Computed values

alpha-silicon nitride in P31c, #159, Rh incorporated on the Si sublattice (Rh_Si), on the 6c site with fractional coordinates (0.08, 0.51, 0); r²SCAN with HSE06 band edges; zero phonon line (electron capture at charge 0): 3.26 eV; relaxation energy (electron capture at charge 0): 0.69 eV; mean phonon energy (electron capture at charge 0): 99 meV; lower bound on the Huang Rhys factor (electron capture at charge 0): 7.0; classical barrier to nonradiative capture (electron capture at charge 0): 2.41 eV; emission peak if radiative (electron capture at charge 0): 2.57 eV